monoclinic CsHB₂P₂O₉ (space group P2₁/c) was studied in DFT (r2SCAN), where its quadrupole coupling size (H) equals 0.118 MHz and its highest NQR line (H) equals 0.094 MHz.
Within DFT (r2SCAN), tetragonal Mg₄Rh₅Ge (space group P4/mmm) is found to have a volume of 14.5 Å³/atom.
Electrons in Ga2Al2As2O9 (space group Pbam) was studied in HSE06 with spin–orbit coupling, where its highest power factor over relaxation time (300 K) equals 4.0 ×10¹⁰ W/(m K² s), its highest power factor over relaxation time (600 K) equals 11 ×10¹⁰ W/(m K² s) and its highest power factor over relaxation time (900 K) equals 19 ×10¹⁰ W/(m K² s).
Within DFT (r2SCAN), tetragonal Mn₃Fe₄Co (space group I4/mmm) is found to have a density of 7.76 g/cm³, an energy above competing phases of 158 meV/atom, a cohesive energy of 4.06 eV/atom and a states at Fermi level of 0.48 per eV per atom.
rhombohedral CdGaBiTe (space group R3m) was studied in PET-OMAD-S (machine-learned potential) (remark: without LO-TO splitting), where its highest zone-center phonon equals 182 cm-1.
orthorhombic CaB₅O₇F₃ (space group Cmc2₁) was studied in DFT (r2SCAN), where its bulk modulus equals 49 GPa.
Within r²SCAN+U, tetragonal KPu₂F₆ (space group I4/mmm) is found to have a permittivity at 633 nm (ε1) of 2.8 and a permittivity at 633 nm (ε2) of 0.28.
trigonal LiInThCl₆ (space group P3̄1c) was studied in r²SCAN+rVV10 shifted to the HSE06 gap, where its refractive index at 589 nm (across c) equals 1.84 and its refractive index at 589 nm (along c) equals 1.85.